Calculated properties

- Lu3HgSn6 (Cmmm): r2SCAN+rVV10 equilibrium crystal shape (ECS) elongation 1.05, Wulff shape flatness 1.01, surface area fraction of the dominant form on the equilibrium crystal shape 24 %, weighted surface energy of the Wulff shape 1.013 J m⁻², formation energy at a particle size of 5 nm -0.298 eV atom⁻¹, degree of sphericity of the equilibrium crystal habit 0.95
- Zr5N6 (C2/m): r²SCAN equilibrium crystal shape (ECS) elongation 1.02, Wulff shape flatness 1.01, surface area fraction of the dominant form on the equilibrium crystal shape 64.6 %, weighted surface energy of the Wulff shape 1.32 J m⁻², formation energy at a particle size of 5 nm -1.680 eV atom⁻¹, degree of sphericity of the equilibrium crystal habit 0.82